formula	space group	theory	remark	magnetic moment per formula unit [μB]
ZrV2S3Se3	P3m1	DFT-LDA	another spin order may be lower	1.72